First-principles data

Q: What does r2SCAN give for Ti2CoNiIr2Al2 (P-4m2, No. 115)?
A: The EFG asymmetry parameter η at the Al site is 0.67, the absolute value of the nuclear quadrupole coupling constant of aluminum is 0.360 MHz and the Al NQR frequency ν_NQR (highest line) is 0.101 MHz.

Task: estimate the r2SCAN result for La2CoAgN (P4/mmm).
Answer: plasma energy ħω_p 3.21 eV, r.m.s. Fermi speed 3.67 ×10⁵ m/s, product of electrical resistivity ρ and carrier mean free path λ 19.0 ×10⁻¹⁶ Ω m², ħω_p,min 2.84 eV, maximum Drude plasma frequency 3.85 eV and ρ × λ (best axis) 12.9 ×10⁻¹⁶ Ω m²